Computed values

At the PET-MAD-S 1.6+D3(BJ) (machine-learned potential) level, a sheet of CdCl2 [R-3m] (5 layers) shows a cleavage energy of 0.24 J/m2. According to r2SCAN+rVV10, a sheet of YHBrI [P-3m1] (3 layers) has a cleavage energy of 0.24 J/m2. At the r2SCAN+D3(BJ) level, a 2D slab of BSe [R3m] (1L) shows a cleavage energy of 0.30 J/m2.